Calculated properties

Q: What does GGA-PBEsol give for HgTlCl (space group No. 129)?
A: The cell volume V is 168.7 Å³ and the number of formula units Z is 2.

Task: estimate the PET-OMat-S (machine-learned potential) result for Cd2Hg4S3Se3 (space group P3m1).
Answer: cell volume (Z = 1) 343.0 Å³ and volume per atom 28.59 Å³

Task: estimate the GGA-PBEsol result for Fe4PbSi3 (space group R3).
Answer: volume of the conventional unit cell (hexagonal axes, 24 atoms) 301.7 Å³

Task: estimate the r²SCAN result for strontium orthosilicate (space group No. 62).
Answer: unit-cell volume (Z = 4) 448.8 Å³

Task: estimate the PBE+D3(BJ) result for TiSeTe (space group No. 164).
Answer: unit cell volume (Z = 2) 141.1 Å³

Task: estimate the GGA-PBEsol result for Cs2Sb2TeSe3 (space group P1).
Answer: unit-cell volume 328.7 Å³ and number of atoms in the cell 8

Q: What does r²SCAN give for UTa4C5 (space group P63/mmc)?
A: The cell volume (Z = 2) is 235.2 Å³.

Q: What does r2SCAN+rVV10 give for Sr2CaF6 (space group No. 164)?
A: The unit cell volume (9 atoms) is 135.5 Å³.

Task: estimate the GGA-PBE result for cubic germanium monotelluride.
Answer: volume of the unit cell (8 atoms) 217.3 Å³ and volume per atom 27.17 Å³

Q: What does GGA-PBEsol give for TiNbWAl (space group No. 99)?
A: The volume of the conventional unit cell (Z = 1) is 64.53 Å³.

Task: estimate the r²SCAN result for RbSn3As3 (space group No. 62).
Answer: unit cell volume 880.3 Å³ and number of atoms in the cell 28

Q: What does r2SCAN+U give for Er2VO5 (space group No. 62)?
A: The volume of the unit cell (Z = 4) is 410.6 Å³.

Q: What does r2SCAN+rVV10 give for Ba3SnS5 (space group I4/mcm)?
A: The volume of the unit cell is 1017 Å³ and the number of atoms in the cell is 36.

Task: estimate the r2SCAN+U result for Fe8Si3O16 (space group Cm).
Answer: cell volume 571.9 Å³ and number of formula units Z 2

Q: What does GGA-PBEsol give for RbVF3 (space group No. 221)?
A: The unit-cell volume is 70.72 Å³ and the number of formula units Z is 1.

Task: estimate the r2SCAN+rVV10 result for Li2CeCl6 (space group P-31m).
Answer: volume of the unit cell 215.1 Å³ and number of formula units Z 1

Task: estimate the r2SCAN+rVV10 result for MnSnS2 (space group No. 62).
Answer: cell volume 369.0 Å³ and number of formula units Z 4

Task: estimate the PET-OMAD-S (machine-learned potential) result for TiTaSi4 (space group No. 22).
Answer: unit cell volume (Z = 4) 338.0 Å³

Task: estimate the HSE12s result for SrIrGe2 (space group R-3m).
Answer: unit cell volume (hexagonal axes) 253.5 Å³, number of formula units Z 3 and volume per atom 21.12 Å³

Task: estimate the GGA-PBEsol result for Rh5InAl4 (space group No. 123).
Answer: volume of the unit cell 137.7 Å³, number of formula units Z 1 and volume per atom 13.77 Å³

Q: What does PBE+D3(BJ) give for Zn2PI (space group No. 156)?
A: The unit cell volume (Z = 1) is 100.9 Å³.

Task: estimate the r²SCAN result for B1 cadmium sulphide.
Answer: unit cell volume 162.7 Å³, number of formula units Z 4 and volume per atom 20.34 Å³

Task: estimate the r²SCAN result for C14 zirconium dialuminide (space group No. 194).
Answer: cell volume V (Z = 4) 210.6 Å³

Task: estimate the r²SCAN result for CaRuIr (space group No. 74).
Answer: unit-cell volume 214.4 Å³ and number of atoms in the cell 12